## orthorhombic PaO2I in Cmcm
r2SCAN+rVV10 results
CBM effective mass: 16.00 m₀

## trigonal cesium cadmium cobalt hydride CsCdCoH6 in P312, at 12 GPa
AM05 results
CBM effective mass: 0.82 m₀

## orthorhombic NiC6N2H4Br2 in Pmc2_1
r2SCAN+rVV10 results
CBM effective mass: 3.60 m₀

## SrAg2SiSTe3 in Cm
PBEsol results
remark: doubtful: two programs disagree under PBEsol
CBM effective mass: 0.16 m₀

## triclinic Dy(IO3)3·2H2O in P-1
r2SCAN+rVV10 results
CBM effective mass: 2.00 m₀

## RbLiNp2Se4 in Cmcm
r2SCAN+rVV10 results
CBM effective mass: 0.18 m₀

## monoclinic ordered Zn0.5Cd1.5OS in C2
r2SCAN+D3(BJ) results
CBM effective mass: 0.12 m₀

## rhombohedral BeMg3S2Se2 in R3m, -2.25% (10-10) biaxial strain
rSCAN results
remark: doubtful
CBM effective mass: 0.27 m₀

## triclinic C18H24F12N8NiP2 in P-1
r2SCAN+rVV10 results
CBM effective mass: 3.40 m₀

## cubic Y2Si2O7 in Fd-3m
PBEsol results
CBM effective mass: 1.21 m₀

## cubic sodium gallium chromium sulfide NaGaCr4S8 in F-43m
r2SCAN results
CBM effective mass: 0.50 m₀

## rhombohedral CdPb3Se2Te2 in R3m, in the unit cell of MgPb3Se2Te2
r2SCAN results
CBM effective mass: 0.21 m₀